Simulation summary

## Nb2V (#164)
TASK results
remark: doubtful
⟨v_F⟩: 3.199 10⁵ m/s

## Ru3W (#123)
DFT-HSE06 results
remark: doubtful
⟨v_F⟩: 6.115 10⁵ m/s

## Pt3Au (Cmmm)
DFT-PBEsol results
remark: doubtful
⟨v_F⟩: 3.764 10⁵ m/s